{"compound": "D019 MoIr3", "method": "PBEsol", "basal-plane ρ_e-ph at 300 K [uOhm cm]": 13.73, "phonon-induced electrical resistivity in the c direction at 300 K [uOhm cm]": 13.44, "λ_ep": 0.368, "mean free path of electrons at 300 K [nm]": 7.765}
{"compound": "tetragonal CaCo2Si2", "space_group": "I4/mmm", "method": "r²SCAN", "basal-plane ρ_e-ph at 300 K [uOhm cm]": 14.13, "phonon-induced electrical resistivity in the c direction at 300 K [uOhm cm]": 8.407, "λ_ep": 0.179, "mean free path of electrons at 300 K [nm]": 14.66}
{"compound": "TiCd2", "space_group": "P4/nmm", "system": "on the lattice of TiAg2", "method": "PBEsol", "basal-plane ρ_e-ph at 300 K [uOhm cm]": 26.69, "phonon-induced electrical resistivity in the c direction at 300 K [uOhm cm]": 37.19, "λ_ep": 0.785, "mean free path of electrons at 300 K [nm]": 7.259}
{"compound": "LaRu2SiP", "space_group": "I4mm", "method": "r²SCAN", "basal-plane ρ_e-ph at 300 K [uOhm cm]": 41.77, "phonon-induced electrical resistivity in the c direction at 300 K [uOhm cm]": 15.13, "λ_ep": 0.411, "mean free path of electrons at 300 K [nm]": 6.826}